Calculated properties

Formula  Symmetry  Functional  Remark  Total spin moment [μB per formula unit]
Ti4VIr3  I4/mmm  r2SCAN  -  0.00
ZrCuP  Pnma  r2SCAN  -  0.00
GeTe  I4/mmm  PBEsol  -  0.00
GdFe3(BO3)4  R32  AM05  in its own antiferromagnetic order  0.00
SbAsTeSe2  R3m  r2SCAN+rVV10  -  0.00
Sr2Co5Cd5  P-6m2  AM05  another spin order may be lower  6.60
Rb3MnIn3Br8  R-3m  r2SCAN+U+rVV10  -  5.00
Li2AlO2F  P-3m1  r2SCAN  -  0.00
CoRhCl6  R-3  PBEsol  another spin order may be lower  3.84
Cd3ZnO4  Pmn21  r2SCAN+rVV10  -  0.00
YAl2N3  Cmc21  r2SCAN  -  0.00
Mg2NiAlO5  Ima2  r2SCAN  another spin order may be lower  1.00